DFT results

- C10H4Br2N4S4 in P21/c, at 2 GPa: r²SCAN+D3(BJ) longest S–X distance (X = first-shell neighbor) 1.725 Å, volumetric strain -10.57 %
- Mg2Zn2S3Te in Amm2, No. 38, pressure: 1 GPa: HSE06 longest S–X distance (X = first-shell neighbor) 2.505 Å, volumetric strain -1.674 %